{"formula": "orthorhombic Al2Fe3Si4", "sg": "Cmcm, #63", "xc": "G0W0 from r2SCAN", "excited-electron lifetime at 2 eV from one-shot GW [fs]": 9.5, "G0W0 electron inelastic scattering length at 2 eV [nm]": 3.4, "G0W0 electron inelastic scattering length at 5 eV [nm]": 1.5, "G0W0 hole lifetime at 2 eV [fs]": 6.9, "hole λ_inel (2 eV, G₀W₀) [nm]": 0.9}
{"formula": "MgHf3S6", "sg": "C2/m", "case": "start: r²SCAN", "xc": "G0W0 from r2SCAN", "excited-electron lifetime at 2 eV from one-shot GW [fs]": 1.9, "G0W0 electron inelastic scattering length at 2 eV [nm]": 1.1, "G0W0 electron inelastic scattering length at 5 eV [nm]": 0.6}
{"formula": "antiperovskite TlY3C", "xc": "G0W0 from r2SCAN", "excited-electron lifetime at 2 eV from one-shot GW [fs]": 8.5, "G0W0 electron inelastic scattering length at 2 eV [nm]": 2.0, "G0W0 electron inelastic scattering length at 5 eV [nm]": 0.6, "G0W0 hole lifetime at 2 eV [fs]": 5.4, "hole λ_inel (2 eV, G₀W₀) [nm]": 2.8}
{"formula": "Ca2AsS", "sg": "R-3m", "xc": "G0W0 from r2SCAN", "excited-electron lifetime at 2 eV from one-shot GW [fs]": 17.1, "G0W0 electron inelastic scattering length at 2 eV [nm]": 8.4, "G0W0 electron inelastic scattering length at 5 eV [nm]": 1.5, "G0W0 hole lifetime at 2 eV [fs]": 2.2, "hole λ_inel (2 eV, G₀W₀) [nm]": 0.5}
{"formula": "tetragonal PtPdTe", "sg": "P4/nmm, #129", "xc": "G0W0 from r2SCAN", "excited-electron lifetime at 2 eV from one-shot GW [fs]": 6.7, "G0W0 electron inelastic scattering length at 2 eV [nm]": 4.2, "G0W0 electron inelastic scattering length at 5 eV [nm]": 1.3, "G0W0 hole lifetime at 2 eV [fs]": 3.7, "hole λ_inel (2 eV, G₀W₀) [nm]": 0.7}
{"formula": "orthorhombic IrCaB", "sg": "Pnma, #62", "case": "start: r²SCAN", "xc": "G0W0 from r2SCAN", "excited-electron lifetime at 2 eV from one-shot GW [fs]": 5.7, "G0W0 electron inelastic scattering length at 2 eV [nm]": 1.52, "G0W0 hole lifetime at 2 eV [fs]": 3.9, "hole λ_inel (2 eV, G₀W₀) [nm]": 0.6, "G0W0 electron inelastic scattering length at 5 eV [nm]": 0.5}
{"formula": "monoclinic Ti2HfC", "sg": "C2/m, #12", "case": "start: r²SCAN", "xc": "G0W0 from r2SCAN", "excited-electron lifetime at 2 eV from one-shot GW [fs]": 3.1, "G0W0 electron inelastic scattering length at 2 eV [nm]": 0.7, "G0W0 hole lifetime at 2 eV [fs]": 2.4, "hole λ_inel (2 eV, G₀W₀) [nm]": 0.6, "G0W0 electron inelastic scattering length at 5 eV [nm]": 0.2}
{"formula": "hexagonal Pt2AsSe", "sg": "P-6m2, #187", "xc": "G0W0 from r2SCAN", "excited-electron lifetime at 2 eV from one-shot GW [fs]": 6.8, "G0W0 electron inelastic scattering length at 2 eV [nm]": 4.2, "G0W0 electron inelastic scattering length at 5 eV [nm]": 1.5, "G0W0 hole lifetime at 2 eV [fs]": 6.7, "hole λ_inel (2 eV, G₀W₀) [nm]": 3.0}
{"formula": "trigonal GeSiTe3", "sg": "P-31m, #162", "xc": "G0W0 from r2SCAN", "excited-electron lifetime at 2 eV from one-shot GW [fs]": 14.4, "G0W0 electron inelastic scattering length at 2 eV [nm]": 5.3, "G0W0 electron inelastic scattering length at 5 eV [nm]": 0.8, "G0W0 hole lifetime at 2 eV [fs]": 3.0, "hole λ_inel (2 eV, G₀W₀) [nm]": 1.1}
{"formula": "cubic SnRuMg2", "sg": "F-43m, #216", "xc": "G0W0 from r2SCAN", "excited-electron lifetime at 2 eV from one-shot GW [fs]": 7.9, "G0W0 electron inelastic scattering length at 2 eV [nm]": 4.1, "G0W0 electron inelastic scattering length at 5 eV [nm]": 2.0, "G0W0 hole lifetime at 2 eV [fs]": 2.2, "hole λ_inel (2 eV, G₀W₀) [nm]": 0.7}
{"formula": "orthorhombic RuP", "sg": "Pnma, #62", "xc": "G0W0 from r2SCAN", "excited-electron lifetime at 2 eV from one-shot GW [fs]": 8.9, "G0W0 electron inelastic scattering length at 2 eV [nm]": 2.7, "G0W0 electron inelastic scattering length at 5 eV [nm]": 1.1, "G0W0 hole lifetime at 2 eV [fs]": 4.7, "hole λ_inel (2 eV, G₀W₀) [nm]": 1.2}